cubic InTiPd₂ (100) surface (Fm3̄m), terminated by half a plane of Pd over TiIn by r2SCAN meta-GGA → outer atoms move out from slab middle (Pd) -0.13 Å
Pt2NiGe (Fmmm), (001) surface, ending in half a plane of Pt over Ge by r2SCAN meta-GGA → outer atoms move out from slab middle (Pt) -0.29 Å
monoclinic Rh₂Ca₅ (110) surface (C2/c), terminated by Ca over Rh by r2SCAN meta-GGA → outer atoms move out from slab middle (Ca) -0.46 Å
orthorhombic BiAu₂Sr₂ (041) surface (Cmmm), terminated by Au over Sr₂Bi by r2SCAN+rVV10 → outer atoms move out from slab middle (Au) -0.11 Å
TiTa2O6 (P-1), (010) surface, ending in Ta over Ti2O6 by r2SCAN meta-GGA → outer atoms move out from slab middle (Ta) -0.41 Å
MnNbF6 (P-1), (011) surface, ending in half a plane of F over 2 F and MnNb by r2SCAN+U → outer atoms move out from slab middle (F) -0.06 Å
half-Heusler BiNiSc (100) surface (F4̄3m), terminated by half a plane of Ni over ScBi by r2SCAN meta-GGA → outer atoms move out from slab middle (Ni) -0.40 Å
monoclinic KDyC₂O₆ (111̄) surface (C2/c), terminated by O (out of CO₂) over CO (out of CO₂) and K by r2SCAN meta-GGA → outer atoms move out from slab middle (O) -0.50 Å
tetragonal CdAg₂GeS₄ (001) surface (I4̄2m), terminated by half a plane of Ag over 2 S by r2SCAN meta-GGA → outer atoms move out from slab middle (Ag) -1.14 Å
tetragonal AuMn (100) surface (P4/mmm), terminated by half a plane of Au over Mn by r2SCAN meta-GGA → outer atoms move out from slab middle (Au) -0.12 Å
tetragonal Ru₂MgSc₃ (101) surface (P4/mmm), terminated by Ru over Sc by r2SCAN meta-GGA → outer atoms move out from slab middle (Ru) -0.42 Å
CdI2-type GeI2 (P-3m1), (0001) surface, ending in I over Ge by r2SCAN+rVV10 → outer atoms move out from slab middle (I) 0.00 Å
Rb2Se3 (Cmc21), (110) surface, ending in Rb over Se and Se by r2SCAN+rVV10 → outer atoms move out from slab middle (Rb) -0.12 Å
RuIrO4 (Cmmm), (010) surface, ending in O over RuIrO2 by r2SCAN meta-GGA → outer atoms move out from slab middle (O) -0.04 Å
tetragonal Zn₁₂Y (110) surface (I4/mmm), terminated by half a plane of Zn over 2 Zn and 2 Zn by r2SCAN meta-GGA → outer atoms move out from slab middle (Zn) -0.05 Å
orthorhombic Nd₂Li₂Ge₃ (100) surface (Cmcm), terminated by Nd2Li2Ge3 over Nd2Li2Ge3 by r2SCAN meta-GGA → outer atoms move out from slab middle (Nd) -0.15 Å, outer atoms move out from slab middle (Li) 0.24 Å